DFT results

PBEsol+DMFT predicts that the (110) surface of tetragonal Hf5MoFe4 (P4/mmm) (thickness t = 4.4 Å) has a Sommerfeld coefficient of 31.97 mJ/(mol K²).
PBEsol+DMFT gives tetragonal ZrNi4P2 (P4_2/mnm) a Sommerfeld coefficient of 19.418 mJ/(mol K²).
PBEsol+DMFT gives Fe6Al2GaB6 (C2/m) a Sommerfeld coefficient of 80.33 mJ/(mol K²).
PBEsol+DMFT predicts that TiNbCr4 (F-43m) has a Sommerfeld coefficient of 10.680 mJ/(mol K²).
PBEsol+DMFT gives rhombohedral SrPd4O8 (R-3m) (lattice parameters set to SrNi4O8 values) a Sommerfeld coefficient of 36.09 mJ/(mol K²).
PBEsol+DMFT gives orthorhombic CdSr2RhO5 (Immm) (-1.5% biaxial strain parallel to (001)) a Sommerfeld coefficient of 5.256 mJ/(mol K²).
PBEsol+DMFT gives YTiO (P4/nmm) (on the lattice of ScTiO) a Sommerfeld coefficient of 6.999 mJ/(mol K²).
PBEsol+DMFT gives TiSi (P21/m) a Sommerfeld coefficient of 1.868 mJ/(mol K²).
PBEsol+DMFT predicts that tetragonal calcium nickel nitride (CaNiN) (P4/mmm) (-0.8% uniaxial deformation along [001]) has a Sommerfeld coefficient of 4.827 mJ/(mol K²).
PBEsol+DMFT predicts that tetragonal MgTiPt2 (P4/mmm) has a Sommerfeld coefficient of 9.832 mJ/(mol K²).
PBEsol+DMFT predicts that hexagonal Fe5Si (P-62m) (-0.5% biaxial strain parallel to (0001)) has a Sommerfeld coefficient of 55.362 mJ/(mol K²).
PBEsol+DMFT gives cubic WRu (Pm-3m) a Sommerfeld coefficient of 14.778 mJ/(mol K²).
PBEsol+DMFT predicts that tetragonal TaW5Ti2 (I4/mmm) has a Sommerfeld coefficient of 21.632 mJ/(mol K²).
PBEsol+DMFT gives tetragonal CoAu2Ni2 (I4mm) a Sommerfeld coefficient of 84.00 mJ/(mol K²).
PBEsol+DMFT gives tetragonal TaCoNi2Al4 (P4/mmm) a Sommerfeld coefficient of 19.712 mJ/(mol K²).
PBEsol+DMFT gives monoclinic Co6NiPd (Pm) a Sommerfeld coefficient of 143.76 mJ/(mol K²).